{"formula": "C20H32O6", "sg": "C2", "xc": "HSE06", "theoretical band gap [eV]": 5.52}
{"formula": "La2ErAg", "sg": "I4/mmm", "xc": "MACE-MPA-0 (machine-learned potential)", "volume [Å³ per atom]": 30.4}
{"formula": "P6/mmm TaB2(0001) on I-42d ZnSnP2(110)", "xc": "r2SCAN+rVV10", "remark": "this method failed a lab check: work of separation", "work of separation [J/m²]": 3.21}
{"formula": "CaS4Y2", "sg": "Fd-3m, cubic", "case": "absolute temperature 600 K", "xc": "r2SCAN+rVV10", "median free path (heat carriers) [nm]": 28, "median speed (heat carriers) [km/s]": 2.5, "median lifetime (heat carriers) [ps]": 8.6}
{"formula": "double perovskite MnNiO6Tb2", "xc": "r2SCAN+U", "rms displacement along one axis at 0 K (Tb) [Å]": 0.030, "rms displacement along one axis at 0 K (Ni) [Å]": 0.037, "rms displacement along one axis at 0 K (Mn) [Å]": 0.033, "rms displacement along one axis at 0 K (O) [Å]": 0.053}
{"formula": "Sc2ZnIn", "sg": "P4/mmm", "xc": "r²SCAN", "formation energy [eV per atom]": -0.48}
{"formula": "α-hafnium metal", "xc": "r²SCAN", "adsorption energy of F by r2SCAN [eV]": -3.033}
{"formula": "Cmce CoGe2(110) on a Cmcm ZrSi2(010) substrate", "xc": "r2SCAN+rVV10", "work of separation [J/m²]": 3.37, "shortest distance across [Å]": 2.16}
{"formula": "SbSiTe3", "sg": "R-3, rhombohedral", "xc": "rev-vdW-DF2", "formation energy [eV per atom]": -0.10}
{"formula": "CaF16O2P2", "sg": "P-1, triclinic", "xc": "r2SCAN+rVV10", "theoretical band gap [eV]": 3.99}
{"formula": "K3S2Se2Ta", "sg": "Fmm2, orthorhombic", "case": "lattice fixed to that of Rb3TaS2Se2", "xc": "PBEsol", "lowest optical phonon at the zone centre (negative if imaginary) [cm⁻¹]": 41.49, "mean electronic relative permittivity": 3.788, "long-wavelength refractive index (mean over directions)": 1.946}
{"formula": "magnesium germanium diphosphide (MgGeP2)", "sg": "I-42d, tetragonal", "case": "p-type carriers", "xc": "r2SCAN + SOC", "highest power factor over relaxation time (with a coefficient of at least 100 microvolt per K, 300 K) [×10¹⁰ W/(m K² s)]": 11}
{"formula": "LaIrGe3", "sg": "I4mm", "xc": "r²SCAN", "electrons per atom (filled shells, La 5d)": 2.1, "band centre from the Fermi level (filled shells, La 5d) [eV]": -3.25, "electrons per atom (filled shells, La 4f)": 0.2, "band centre from the Fermi level (filled shells, La 4f) [eV]": -1.83, "electrons per atom (filled shells, Ir 5d)": 8.1, "band centre from the Fermi level (filled shells, Ir 5d) [eV]": -3.41}
{"formula": "AgAu7Sr2", "sg": "P-4m2, tetragonal", "xc": "r²SCAN", "field gradient Vzz (Sr) [×10²¹ V/m²]": 4.09, "field gradient's asymmetry (Sr)": 0.18, "quadrupole coupling size (Sr) [MHz]": 30.2, "highest NQR line (Sr) [MHz]": 5.02, "field gradient Vzz (Ag) [×10²¹ V/m²]": 6.19, "field gradient's asymmetry (Ag)": 0.00}
{"formula": "Mo2OsTe4", "sg": "P-1, triclinic", "xc": "CAM-B3LYP", "theoretical band gap [eV]": 3.11}
{"formula": "Mg2Ni3Si Laves phase", "xc": "PET-OMat-S (machine-learned potential)", "volume [Å³ per atom]": 13.2}